DFT results

With HSE, we obtain for orthorhombic CsClF2 (Pnnm, No. 58) a calculated smallest direct gap of 5.81 eV and a calculated Eg (with SOC) of 5.73 eV.